Computed values

Task: estimate the r2SCAN with HSE06 band edges result for the Sr vacancy (VSr) in orthorhombic SrBiO₂Br in Cmcm, orthorhombic.
Answer: ZPL energy for electron capture by the -1 charge state 3.11 eV, structural relaxation energy after a defect of charge -1 captures an electron 1.42 eV, mean phonon energy ħω for electron capture at q = -1 48 meV, lower-bound estimate of the Huang–Rhys parameter S for electron trapping in charge state -1 29.6, classical barrier for nonradiative electron capture in the -1 charge state 0.51 eV and emission peak energy for radiative electron capture in charge state -1 1.70 eV

Q: What does r2SCAN+rVV10 with HSE06 band edges give for the Te vacancy (VTe) in monoclinic As₂TeSe₂ in C2/m, monoclinic (remark: further charges may be stable; The perfect crystal gains by a distortion that a defect or a carrier set off in another calculation, so it is probably unstable at 0 K, and these numbers are for the undistorted form; From another starting structure this defect rearranged the whole cell, so a lower form exists, its energies are upper limits, and its levels may be wrong)?
A: The no-phonon line energy for hole trapping by the defect in charge state +1 is 0.63 eV, the relaxation energy E_rel (hole capture, initial charge +1) is 0.65 eV, the mean phonon energy ħω for hole capture at q = +1 is 6 meV, the HR factor S, lower limit (h⁺ capture, charge state +1) is 114.4 and the classical barrier height Eb for nonradiative h⁺ capture at q = +1 is 0.00 eV.